Computed values

When Mg on Zn's site in MgZn2(AsO4)2 (P21/c) (in the growth that favours it most) is calculated with r2SCAN with HSE06 band edges, the formation energy with Fermi level in mid gap is -0.04 eV. We ran r2SCAN+rVV10 with HSE06 band edges on As_S in NbS3-I (2i site at (0.04, 0.13, 0.84), under the growth conditions most favorable for the defect) and found that its formation energy with Fermi level in mid gap is 0.79 eV. We ran r2SCAN+rVV10 with HSE06 band edges on interstitial Zr in Zr3Sn2Se8 (C2/m) (in the growth that favours it most) (remark: further charges may be stable) and found that its formation energy with Fermi level in mid gap is -0.24 eV. When In on Te's site in ScInTe3 (Cmc21) (site 4a at 0 0.06 0.75, in the growth that favours it most) is calculated with r2SCAN+rVV10 with HSE06 band edges (remark: further charges may be stable), the formation energy with Fermi level in mid gap is 2.17 eV.